* tetragonal K₂PaUS₆ (P4/mmm, no. 123): r2SCAN+rVV10 shifted to the HSE06 gap refractive index at 589 nm (E ⊥ c) 3.25, refractive index along the c axis at 589 nm 3.17
* tetragonal Na₂TlAlO₄ (I4̄, no. 82): r2SCAN shifted to the HSE06 gap refractive index at 589 nm (E ⊥ c) 1.87, refractive index along the c axis at 589 nm 1.89
* monoclinic Bi₃Se₄Br (C2/m, no. 12): r2SCAN+rVV10 shifted to the HSE06 gap 589 nm refractive index along an indicatrix axis inclined at 57° to a 3.72, principal index of refraction at λ = 589 nm with vibration direction 32° from c 4.55, nb(589 nm) 4.63
* triclinic Ba₂CeWO₆ (P1̄, no. 2): r2SCAN+U shifted to the HSE06 gap 589 nm refractive index along an indicatrix axis inclined at 36° to a 2.18, principal index of refraction at λ = 589 nm with vibration direction 16° from c 2.21, n(589 nm) at 54° from the b axis 2.21
* triclinic C₈H₁₆Cl₂O₄Pu (P1̄, no. 2): r2SCAN+rVV10 shifted to the HSE06 gap n(589 nm) at 29° from the b axis 1.72, 589 nm refractive index along an indicatrix axis inclined at 48° to a 1.74, principal index of refraction at λ = 589 nm with vibration direction 36° from c 1.79
* monoclinic Cs₂CeI₄Br₂ (C2/m, no. 12): r2SCAN+rVV10 shifted to the HSE06 gap n (λ = 589 nm, E nearly ⊥ bc) 2.11, principal index of refraction at λ = 589 nm with vibration direction 4° from c 2.34, nb(589 nm) 2.36
* orthorhombic BaNi₂Sc₈O₁₅ (Cmc2₁, no. 36): r2SCAN+U shifted to the HSE06 gap refractive index along the a axis at 589 nm 2.02, nb(589 nm) 2.04, refractive index along the c axis at 589 nm 2.02
* trigonal CuCdZnF₆ (P3̄1c, no. 163): r2SCAN shifted to the HSE06 gap refractive index at 589 nm (E ⊥ c) 1.52, refractive index along the c axis at 589 nm 1.50